Calculated properties

PET-OMat-S (machine-learned potential) run on hexagonal ordered Mg0.5Zn0.5O (P-6m2, #187) finished: lowest optical phonon at the zone centre (negative if imaginary) = 193.9 cm⁻¹
PBE+D3(BJ) run on monoclinic Br1 I1 Nb1 O1 (C2, #5) finished: lowest optical phonon at the zone centre (negative if imaginary) = 62.34 cm⁻¹
DFT-PBEsol run on rhombohedral As2 K4 Zn1 (R-3m, #166) finished: lowest optical phonon at the zone centre (negative if imaginary) = 36.66 cm⁻¹, mean lattice thermal conductivity at 300 K = 1.065 W/(m K), lattice thermal conductivity across the c axis at 300 K = 1.157 W/(m K), lattice thermal conductivity along the c axis at 300 K = 0.881 W/(m K), mean lattice thermal conductivity at 300 K with a single isotope of each element = 1.068 W/(m K)
DFT (LDA) run on rhombohedral K1 La1 S2 (R-3m, #166), +1.5% (0001) biaxial strain finished: lowest optical phonon at the zone centre (negative if imaginary) = 101.9 cm⁻¹
DFT-r2SCAN run on cubic Hf1 Pd1 Si1 (F-43m, #216) finished: lowest optical phonon at the zone centre (negative if imaginary) = 197.7 cm⁻¹
PET-OMat-S (machine-learned potential) run on rhombohedral ordered InP0.5As0.5 (R-3m, #166) finished: lowest optical phonon at the zone centre (negative if imaginary) = 39.37 cm⁻¹
DFT-PBE run on cubic As1 In4 N3 (P-43m, #215) finished: lowest optical phonon at the zone centre (negative if imaginary) = 82.12 cm⁻¹
DFT-PBEsol run on cubic Bi2 Cs1 (Fd-3m, #227) finished: lowest optical phonon at the zone centre (negative if imaginary) = 48.55 cm⁻¹
DFT-PBEsol run on tetragonal Bi1 Cs1 (P4/mmm, #123) finished: lowest optical phonon at the zone centre (negative if imaginary) = 58.46 cm⁻¹
DFT-PBEsol run on full-Heusler TiNi2Sn, under an applied pressure of 2 GPa finished: lowest optical phonon at the zone centre (negative if imaginary) = 121.5 cm⁻¹
PET-OMAD-S (machine-learned potential) run on trigonal As2 Ba1 Pb2 (P-3m1, #164) finished: lowest optical phonon at the zone centre (negative if imaginary) = 52.20 cm⁻¹
DFT (LDA) run on trigonal C2 Si1 Ti1 (P3m1, #156) finished: lowest optical phonon at the zone centre (negative if imaginary) = 206.4 cm⁻¹